First-principles data

1. tetragonal Y₂Sc₂Pb₂C [I4/mmm, No. 139]: DFT (r2SCAN) heat of formation -0.88 eV atom⁻¹
2. rhombohedral LaBiOSe₂ [R3̄m, No. 166]: HSE06+D3 heat of formation -1.87 eV atom⁻¹
3. rhombohedral B₃AsS₆ [R3, No. 146]: DFT (r2SCAN) heat of formation -0.39 eV atom⁻¹
4. rhombohedral Pd₇Be [R3, No. 146]: DFT (r2SCAN) heat of formation -0.09 eV atom⁻¹
5. GeICl [Pnma]: DFT (r2SCAN) heat of formation -0.54 eV atom⁻¹
6. cubic Cs₂CaSnCl₆ [Fm3̄m, No. 225]: r²SCAN+rVV10 heat of formation -2.18 eV atom⁻¹
7. orthorhombic Ho₂ZnTiO₆ [Pmc2₁, No. 26]: DFT (r2SCAN) heat of formation -3.34 eV atom⁻¹
8. Cs3RbF4 [Pm-3m]: DFT-LDA heat of formation -2.88 eV atom⁻¹